We ran r2SCAN on the (310) facet of Al5Cu24 (space group I-43m, #217) and found that its surface energy per unit area is 1.6 J m-2. We ran LDA on Y2AsP (space group P4/mmm, #123) and found that its calculated band gap Eg is 0.0 eV.